When Pt7Al [Fm-3m] is calculated with MEAM (force field), the unit cell volume is 472.8 Å³ and the number of formula units Z is 4.
When Ga2AlBN4 [P3m1] is calculated with DFT (r2SCAN), the unit cell volume is 78.54 Å³, the number of formula units Z is 1 and the volume per atom is 9.818 Å³.
We ran PET-OMat-S (machine-learned potential) on Al7Te10 [R32] and found that its unit cell volume (hexagonal axes) is 3483 Å³ and its number of atoms in the cell is 102.
When cubic BaTiO3 [Pm-3m] is calculated with PW91, the unit cell volume is 64.95 Å³, the number of formula units Z is 1 and the volume per atom is 12.99 Å³.
We ran BEEF-vdW on ZrAlC2 [P4/mmm] and found that its unit cell volume is 47.14 Å³, its number of formula units Z is 1 and its volume per atom is 11.79 Å³.
When Ba2SiS4 [Ama2] is calculated with MACE-MPA-0 (machine-learned potential), the unit cell volume is 824.8 Å³ and the number of formula units Z is 4.
When Sc2GeSiO7 [Cm] is calculated with SevenNet-l3i5 (machine-learned potential), the unit cell volume is 271.2 Å³, the number of formula units Z is 2 and the volume per atom is 12.33 Å³.
When K4Ti3S14 [C2/c] is calculated with DFT (r2SCAN), the unit cell volume is 2039 Å³ and the number of atoms in the cell is 84.